Formula  Space group  Theory  Remark  Result
Hf2SrSnO6  Pmm2, #25  PBE  -  unit cell volume (10 atoms) 145.0 Å³
Cd3Au3Ag2  C2/m  MACE-MPA-0 (machine-learned potential)  -  unit cell volume 304.4 Å³; number of formula units Z 2
RhLuO3 perovskite  -  r2SCAN  -  unit cell volume (20 atoms) 222.6 Å³
AlRuCoCr  F-43m, #216  r2SCAN  -  unit cell volume (16 atoms) 199.2 Å³; volume per atom 12.45 Å³
ReBe3  Pm-3m  r2SCAN  -  unit cell volume (4 atoms) 38.36 Å³; volume per atom 9.590 Å³
GdRb4Cs3O5  P1, #1  r2SCAN  -  unit cell volume 342.2 Å³; number of formula units Z 1; volume per atom 26.32 Å³
Pb2SrTeSe2  Imm2, #44  PET-MAD-S 1.6 (machine-learned potential)  -  unit cell volume 383.2 Å³; number of formula units Z 2
VCuRb2S4  Fddd, #70  PBE+D3  -  unit cell volume 1647 Å³; number of formula units Z 8
Pa2AsN2  P-3m1  r2SCAN  -  unit cell volume (5 atoms) 89.40 Å³
VLi3O4  P-43m, #215  vdW-DF  -  unit cell volume (Z = 1) 90.94 Å³; volume per atom 11.37 Å³
Sc2Sr3O7  I4/mmm, #139  MACE-MPA-0 (machine-learned potential)  -  unit cell volume (24 atoms) 356.0 Å³
WVC2  Pmm2, #25  PBE  -  unit cell volume 39.85 Å³; number of formula units Z 1; volume per atom 9.964 Å³
In4Fe2O9  Pbam  PBE+U  -  unit cell volume (30 atoms) 411.3 Å³
Ba2YbTaO6  Fm-3m  B3LYP  -  unit cell volume (40 atoms) 608.8 Å³
H3O4SF  Pnma, #62  r2SCAN+rVV10  -  unit cell volume (36 atoms) 351.7 Å³
AuCuCaSiSe4  C2, #5  PET-OMat-S+D3(BJ) (machine-learned potential)  -  unit cell volume 355.7 Å³; number of atoms in the cell 16; volume per atom 22.23 Å³
V2Mn2O9  C2/m, #12  r2SCAN  -  unit cell volume 380.6 Å³; number of atoms in the cell 26
HgCd2SeTe2  I-4m2, #119  PBEsol  -  unit cell volume 387.5 Å³; number of atoms in the cell 12
In6CoY2  Cmmm, #65  r2SCAN  -  unit cell volume 440.5 Å³; number of formula units Z 2; volume per atom 24.47 Å³
B1 TaC  -  r2SCAN+rVV10  -  unit cell volume 88.35 Å³; number of formula units Z 4; volume per atom 11.04 Å³
Al2B5  P-3m1, #164  r2SCAN  -  unit cell volume 368.3 Å³; number of atoms in the cell 42
TeI2  I4_1/amd, #141  r2SCAN+rVV10  -  unit cell volume (Z = 4) 530.5 Å³; volume per atom 44.21 Å³
WHfSi  P-62m, #189  rev-vdW-DF2  -  unit cell volume 147.5 Å³; number of formula units Z 3; volume per atom 16.39 Å³
RhMnF6  R-3, #148  PBEsol  not the ground state  unit cell volume (hexagonal axes, Z = 3) 291.7 Å³
TiCuSr2O5  P4mm, #99  r2SCAN+U  -  unit cell volume 119.2 Å³; number of formula units Z 1; volume per atom 13.24 Å³
Cr2W  Fd-3m, #227  r2SCAN  -  unit cell volume 309.6 Å³; number of formula units Z 8
MgInAlSnSb4  P222  r2SCAN+rVV10  -  unit cell volume 263.5 Å³; number of formula units Z 1
Pd2YSi2  I4/mmm, #139  r2SCAN+rVV10  -  unit cell volume (Z = 2) 168.2 Å³
PdGe2TeS4Se  P1  r2SCAN+D3(BJ)  -  unit cell volume 192.4 Å³; number of formula units Z 1
SrLi2O2  P-3m1, #164  HSE06  -  unit cell volume (Z = 1) 59.55 Å³
MnZrSrBaO6  F-43m, #216  LDA+U  not the ground state  unit cell volume (40 atoms) 494.4 Å³
ZrSe2  R-3m  rev-vdW-DF2  -  unit cell volume (hexagonal axes) 460.3 Å³; number of atoms in the cell 18